Crystal; Space group; Case; Functional; Result
LiCa2AgBr6; R3; -; PBEsol+D3; lowest ω_opt(Γ) (< 0 if imaginary) 44.23 cm⁻¹
HOF; P2_12_12_1; at a pressure of 4 GPa; rVV10; lowest ω_opt(Γ) (< 0 if imaginary) 103.7 cm⁻¹
AuAsTe4; C2/m; at a pressure of 3 GPa; r2SCAN; lowest ω_opt(Γ) (< 0 if imaginary) 49.17 cm⁻¹
Zr3S2Se4; R3; at 1.5 GPa; rVV10; lowest ω_opt(Γ) (< 0 if imaginary) 63.55 cm⁻¹
InScN2; P3m1; -; LDA; lowest ω_opt(Γ) (< 0 if imaginary) 124.4 cm⁻¹
strontium hexafluorozirconate (SrZrF6); Fm-3m; -; PBEsol; "lowest ω_opt(Γ) (< 0 if imaginary) 29.75 cm⁻¹; average high-frequency dielectric constant 1.924; long-wavelength index of refraction (isotropic average) 1.387; Δn (ne − no) 0.000"
zinc molybdate (ZnMoO4); I4_1/a; at a pressure of 12 GPa; PET-OMat-S (machine-learned potential); lowest ω_opt(Γ) (< 0 if imaginary) -89.41 cm⁻¹
InZn2AgO4; I-42m; -; PBEsol; lowest ω_opt(Γ) (< 0 if imaginary) 36.55 cm⁻¹
Hf2ZrS4Se2; Cm; -; r2SCAN+D3(BJ); lowest ω_opt(Γ) (< 0 if imaginary) 58.59 cm⁻¹
MgGa4O7; C2/c; at 6 GPa; r2SCAN; "lowest ω_opt(Γ) (< 0 if imaginary) 60.89 cm⁻¹; average high-frequency dielectric constant 3.210; long-wavelength index of refraction (isotropic average) 1.792"
Mg2Rb2AsSb; P4mm; -; N12; lowest ω_opt(Γ) (< 0 if imaginary) 65.51 cm⁻¹
LuAP (LuAlO3); Imma; -; HSE06; lowest ω_opt(Γ) (< 0 if imaginary) 78.98 cm⁻¹